Within r2SCAN meta-GGA, Ga5HfSc4 (space group P4/mmm) is found to have a volume of the unit cell (Z = 1) of 184.4 Å³.
Within vdW-DF-cx, B2Ga2Ta3 (space group Immm) is found to have a cell volume V of 182.8 Å³ and a number of formula units Z of 2.
Within DFT (PBEsol), BrCa2N (space group R-3m) is found to have a conventional cell volume (hexagonal axes) of 238.5 Å³, a number of atoms in the cell of 12 and a volume per atom of 19.87 Å³.
Within r2SCAN meta-GGA, Sb2Ti8Zn (space group C2/m) is found to have a volume of the conventional unit cell (Z = 2) of 387.8 Å³.